{"formula": "Hf6NiGa2", "sg": "P-62m", "case": "temperature: 300", "xc": "PET-MAD, anharmonic (SCPH), static frequency at 300 K, on a structure that the potential relaxed and DFT didn't", "static SCPH frequency of the lowest zone-center optical mode at 300 K using an MLIP [cm⁻¹]": 83}